Simulation summary

| Formula | Symmetry | Theory | Result |
|---|---|---|---|
| TiSnS3Se | P3m1, no. 156 | PBE+D3(BJ) | unit-cell volume 128.0 Å³; number of formula units Z 1; volume per atom 21.33 Å³ |
| AuSnSb | P-43m, no. 215 | optPBE-vdW | cell volume 325.5 Å³; number of formula units Z 4 |
| Cd2SeTe | P3m1, no. 156 | bond-order (force field) | cell volume 122.7 Å³; number of formula units Z 1; volume per atom 30.67 Å³ |
| In2Ga3P4Sb | Cm, no. 8 | PET-MAD-S 1.6 (machine-learned potential) | unit cell volume 476.6 Å³; number of formula units Z 2 |